Computed values

BaPd(NO2)4·H2O (P21/c) by r2SCAN → unit cell volume 879.2 Å³, number of atoms in the cell 68